## ZnAuMgBa (space group R3m)
r²SCAN+SOC results
volume of the unit cell (hexagonal axes, Z = 3): 327.3 Å³

## In$_2$O$_3$ (space group C2/m)
PET-OMat-S+D3(BJ) (machine-learned potential) results
unit cell volume (30 atoms): 375.8 Å³

## AgTlSe (space group P6$_3$/mmc)
DFT (r2SCAN) results
cell volume V (6 atoms): 158.8 Å³

## Y$_3$Pb$_2$SbTe$_8$ (space group C2/m)
r²SCAN+rVV10 results
volume of the unit cell: 994.3 Å³
number of formula units Z: 2

## Mg$_2$Ba$_3$ (space group P4/mmm)
DFT (PBEsol) results
conventional cell volume (10 atoms): 432.9 Å³

## Na2MoF6 (space group P-31m)
r²SCAN+U results
volume of the conventional unit cell: 120.9 Å³
number of formula units Z: 1

## In$_4$AsPSb$_2$ (space group I$\bar{4}$)
optB88-vdW results
cell volume V: 518.2 Å³
number of atoms in the cell: 16
volume per atom: 32.39 Å³

## Ga$_4$PAsSb$_2$ (space group P3m1)
AM05 results
cell volume V: 200.3 Å³
number of formula units Z: 1

## Bi2Ge2S7 (space group P1)
r²SCAN+rVV10 results
volume of the unit cell (Z = 1): 295.2 Å³
volume per atom: 26.84 Å³

## YB$_3$O$_6$ (space group P6$_3$/mmc)
DFT (r2SCAN) results
unit cell volume: 314.4 Å³
number of atoms in the cell: 20

## Y2GaSc9N12 (space group C2/m)
DFT (PBE) results
unit cell volume: 575.3 Å³
number of formula units Z: 2
volume per atom: 11.98 Å³

## Ti$_3$AlS$_6$ (space group C2/m)
DFT (r2SCAN) results
volume of the unit cell: 361.6 Å³
number of atoms in the cell: 20

## SnSi$_2$O$_6$ (space group Ima2)
hybrid DFT (HSE06) results
unit-cell volume: 563.7 Å³
number of atoms in the cell: 36

## A15 Mo3Pt (space group Pm-3n)
DFT (r2SCAN) results
conventional cell volume: 123.8 Å³
number of atoms in the cell: 8
volume per atom: 15.48 Å³

## GaP (space group Cm)
DFT (r2SCAN) results
unit cell volume (Z = 8): 336.2 Å³

## HfTiO4 (space group Pc)
SevenNet-l3i5 (machine-learned potential) results
unit-cell volume: 132.4 Å³
number of atoms in the cell: 12
volume per atom: 11.03 Å³

## Li$_3$SbNi$_2$O$_6$ (space group C2/m)
r²SCAN+rVV10 results
unit cell volume: 220.9 Å³
number of formula units Z: 2
volume per atom: 9.203 Å³

## B$_4$PBiSb$_2$ (space group Pmm2)
DFT (r2SCAN) results
conventional cell volume (Z = 1): 135.3 Å³
volume per atom: 16.91 Å³

## SrAl6 (space group P4/mmm)
DFT (r2SCAN) results
volume of the unit cell: 154.4 Å³
number of formula units Z: 1

## ReO$_2$ (space group Pbcn)
r²SCAN+rVV10 results
unit-cell volume (Z = 4): 123.8 Å³

## Al$_4$PdY$_5$ (space group P4/mmm)
DFT (r2SCAN) results
volume of the unit cell: 230.0 Å³
number of formula units Z: 1

## GeTaO$_3$ (space group C2)
mBEEF results
volume of the conventional unit cell: 315.4 Å³
number of atoms in the cell: 20
volume per atom: 15.77 Å³

## Mg6Bi3Sb (space group R-3)
DFT (r2SCAN) results
unit-cell volume (hexagonal axes, Z = 6): 1867 Å³
volume per atom: 31.11 Å³

## GaS (space group Fm$\bar{3}$m)
PET-MAD-S 1.6 (machine-learned potential) results
unit cell volume: 140.4 Å³
number of formula units Z: 4

## PdLuAs (space group P$\bar{6}$2m)
DFT (r2SCAN) results
unit cell volume (Z = 3): 165.4 Å³
volume per atom: 18.38 Å³

## LaBa$_3$SbSe$_3$ (space group P4/mmm)
r²SCAN+rVV10 results
unit cell volume: 285.9 Å³
number of atoms in the cell: 8

## Bi$_3$IrRh$_2$Zr$_3$ (space group Cc)
r²SCAN+D4 results
unit cell volume (Z = 4): 787.7 Å³

## chalcopyrite ZnSiAs$_2$
DFT (PBEsol) results
cell volume (Z = 4): 342.1 Å³

## Sn$_2$Pb$_2$SeTe$_3$ (space group C2/m)
MACE-MPA-0 (machine-learned potential) results
unit cell volume: 524.5 Å³
number of formula units Z: 2

## MoV$_5$ (space group Cmmm)
r²SCAN+rVV10 results
cell volume: 162.3 Å³
number of atoms in the cell: 12
volume per atom: 13.53 Å³

## Y6Sb3TeSe2 (space group C2/m)
r²SCAN+rVV10 results
unit-cell volume: 659.5 Å³
number of atoms in the cell: 24

## CuGa2AsSeS (space group C2221)
DFT (PBEsol) results
volume of the unit cell: 498.6 Å³
number of formula units Z: 4
volume per atom: 20.78 Å³